First-principles data

* Ca₃RhGa₃ intermetallic (space group No. 12): r2SCAN shear modulus 23.5 GPa, Young's modulus 61.1 GPa, Poisson ratio 0.30, density 4.39 g/cm³, hydrostatic bulk modulus 50.0 GPa, universal anisotropy index 1.5
* TiW7 (space group Im-3m): r2SCAN shear modulus 133 GPa, Young's modulus 347 GPa
* Ta₂CuLaO₇Cl (space group No. 123): r2SCAN shear modulus 59.1 GPa, Young's modulus 158 GPa, Poisson ratio 0.34, density 6.73 g/cm³, hydrostatic bulk modulus 161 GPa, universal anisotropy index 1.3
* Hf₄C₂N (space group No. 12): r2SCAN shear modulus 131 GPa, Young's modulus 324 GPa, Poisson ratio 0.24, density 12.9 g/cm³, hydrostatic bulk modulus 206 GPa, universal anisotropy index 0.31
* Ni4RhPd4 (space group I4/mmm): r2SCAN shear modulus 73.7 GPa, Young's modulus 197 GPa, Poisson ratio 0.33, density 10.8 g/cm³, hydrostatic bulk modulus 196 GPa, universal anisotropy index 0.73
* SrAg₂F₆ (strontium silver fluoride) (space group No. 63): r2SCAN shear modulus 12.9 GPa, Young's modulus 35.0 GPa, Poisson ratio 0.35, density 4.82 g/cm³, hydrostatic bulk modulus 36.5 GPa, universal anisotropy index 2.2
* ScAuSi (space group P-6m2): r2SCAN shear modulus 74.0 GPa, Young's modulus 185 GPa, Poisson ratio 0.25, density 8.46 g/cm³, hydrostatic bulk modulus 121 GPa, universal anisotropy index 0.15
* Na₂BaU₂O₇ (sodium barium uranium oxide) (space group No. 139): r2SCAN+U shear modulus 47.9 GPa, Young's modulus 122 GPa, Poisson ratio 0.28, density 6.71 g/cm³, hydrostatic bulk modulus 80.7 GPa, universal anisotropy index 0.80